Computed values

[SCAN+rVV10] Ir₄HgAl₃ (space group P4/mmm): cell volume (Z = 1) = 112.0 Å³, volume per atom = 14.00 Å³
[r²SCAN] YAlSi (space group Cmcm): cell volume = 234.8 Å³, number of formula units Z = 4, volume per atom = 19.57 Å³
[GGA-PBEsol] Sc₅S₆ (space group C2/m): cell volume (Z = 2) = 402.4 Å³
[MACE-MPA-0 (machine-learned potential)] Ti₂Si (space group P-62m): cell volume = 140.3 Å³, number of formula units Z = 3
[r²SCAN] Ba₄Ta₂O₉ (space group C2/c): cell volume = 998.4 Å³, number of atoms in the cell = 60
[r²SCAN] Y₄In₃Ga (space group Pmm2): cell volume = 217.8 Å³, number of atoms in the cell = 8
[MACE-MPA-0 (machine-learned potential)] LaLuAsBi (space group R3m): cell volume (hexagonal axes) = 355.0 Å³, number of formula units Z = 3
[r²SCAN] YAlN2 (space group P4/nmm): cell volume (Z = 2) = 95.95 Å³, volume per atom = 11.99 Å³
[r²SCAN] SrFeH₈ (space group Ccce): cell volume (40 atoms) = 325.6 Å³
[GGA-PBE] Zn₂HgS₂Se (space group Cm): cell volume = 280.2 Å³, number of atoms in the cell = 12
[GGA-PBE] alpha-elemental tin: cell volume = 294.2 Å³, number of atoms in the cell = 8
[GGA-PBEsol] Zn₃PbSe₄ (space group Pm-3m): cell volume = 168.1 Å³, number of formula units Z = 1